Calculations on monoclinic V4CaO11 in C2/m with r2SCAN meta-GGA yield a volume of the unit cell (64 atoms) of 901.8 Å³.